r2SCAN with HSE06 band edges gives a germanium antisite on the nitrogen site (Ge_{N}) in Ge2N6Sr5 [C2/c, No. 15] (8f (0.22, 0.07, 0.44)) (remark: further charges may be stable) a FWHM at 300 K of the luminescence from hole capture by a centre of charge -1 of 0.43 eV. r²SCAN predicts that CaLaGa3OS6 [P21] (remark: signs depend on the cell's orientation) has a Pockels tensor component r41 (electronic part) of -0.74 pm/V, a Pockels tensor component r63 (electronic part) of -0.69 pm/V, a Pockels tensor component r52 (electronic part) of -0.69 pm/V, a Pockels tensor component r32 (electronic part) of -0.16 pm/V, a Pockels tensor component r22 (electronic part) of 0.04 pm/V and a Pockels tensor component r12 (electronic part) of -0.05 pm/V. r2SCAN+rVV10 gives Gd3SiI3 [I4132] a N(EF) including spin-orbit coupling of 0.35 per eV per atom. r²SCAN gives K6PtF12 [R-3] a DOS at the Fermi level of 0.67 per eV per atom. r²SCAN predicts that CInNbTa [P-6m2, No. 187] has a number of electrons in occupied 5p states per In atom of 2.2, a normalized first moment of the occupied In 5p projected density of states about EF of -3.58 eV, a number of electrons in occupied 2p states per C atom of 3.2 and a normalized first moment of the occupied C 2p projected density of states about EF of -5.07 eV. r²SCAN gives BCaGa2Ru2 [P4/mmm, No. 123] a stiffness matrix element C11 of 341 GPa, a stiffness matrix element C12 of 72.7 GPa, a stiffness matrix element C13 of 53.6 GPa, a stiffness matrix element C33 of 211 GPa, a stiffness matrix element C44 of 57.1 GPa and a stiffness matrix element C66 of 95.0 GPa. GGA-PBEsol predicts that ordered VMn2Ge0.5Si0.5 [P4/mmm, No. 123] has a cell length a of 4.064 Å, a c-axis lattice parameter of 5.484 Å, a ρ_calc of 7.742 g/cm3 and an average distance from each atom to its closest neighbor of 2.449 Å. HSE predicts that electrons trapped by the film itself in hydrogenated amorphous silicon, with 10% H (site-averaged) (remark: this method failed its lab check in oxides; a learned potential made the glass) has an E(0/-) - E_VBM of 1.24 eV and an E_CBM - E(0/-) of 0.23 eV.